Simulation summary

Q: What does r²SCAN+D3(BJ) give for K2H2SSe (P-1)?
A: The electron effective mass m* is 0.40 m_0.

Q: What does r²SCAN with HSE06 band edges give for an O vacancy defect (Vac_O) in Cu2WO4 (P-1) (2i site at (0.49, 0.45, 0.66), under the growth conditions most favorable for the defect) (remark: further charges may be stable)?
A: The defect formation energy at the valence band maximum (q = +1) is 1.70 eV and the defect formation energy at the valence band maximum (q = 0) is 2.85 eV.